DFT results

[MACE-MPA-0 (machine-learned potential)] RuIrCo intermetallic in P3m1: conventional cell volume = 39.82 Å³, number of formula units Z = 1, volume per atom = 13.27 Å³
[DFT-r2SCAN] Ag₂Se (silver selenide) in Cmce (remark: doubtful: it relaxed to a cell whose proportions differ from the given one's by over 8%): unit cell volume = 248.9 Å³, number of formula units Z = 4
[AM05] LiAg₇ intermetallic in Fm3̄m: cell volume (Z = 4) = 529.7 Å³
[DFT-r2SCAN] GdWB₂ (gadolinium tungsten boride) in Pnma: cell volume (Z = 4) = 213.3 Å³